Crystal  Space group  Case  Functional  Remark  Result
CInTi₂ MAX phase  -  -  DFT-r2SCAN  -  shear modulus 107 GPa; tensile modulus 254 GPa
K2NiF4-type F₄NiRb₂  -  at 300 K  r2SCAN+U  -  cubic anharmonic force as a percentage of the harmonic force at classical thermal displacements 27; percentage share of four-phonon interactions in the scattering of heat-conducting phonons 9; wave-like tunneling share of κL in percent 7
CuLa₃S₇Si  P6₃  magnesium atom occupying a lanthanum lattice site  r2SCAN with HSE06 band edges  further charges may be stable  unpaired electron count at charge +1 0.00; unpaired electron count at charge 0 1; unpaired electron count at charge -1 0.00
AlIr₂Sr₂  Immm  -  DFT-r2SCAN  -  elastic tensor component C11 145 GPa; elastic tensor component C12 84.9 GPa; elastic tensor component C13 43.1 GPa; elastic tensor component C22 173 GPa; elastic tensor component C23 51.7 GPa; elastic tensor component C33 114 GPa
Ba₂BrP₇  P2₁/m  (100) slab, outermost layer Br, subsurface Ba and 2 P  r2SCAN+rVV10  -  E − E_VBM of occupied surface states 0.16 eV; isotropic surface stress f (tensile positive) 0.0 N/m
Ni₈SnZn₂  C2/m  -  DFT-r2SCAN  -  per-atom electron population of the occupied Sn(5p) states 3.1; normalized first moment of the occupied Sn 5p projected density of states about EF -4.59 eV
film of face-centered cubic Rh (110) on cubic Bi₄Si₃O₁₂ (110)  -  -  r2SCAN+rVV10  -  minimum interfacial distance 2.07 angstrom; interface dipole Δ 0.12 eV
Al₃PtY₄  Pmm2  neutral platinum vacancy, 32-atom cell, from the pure elements  DFT-HSE06  doubtful: it includes the strain energy of another functional's geometry  formation energy 3.56 eV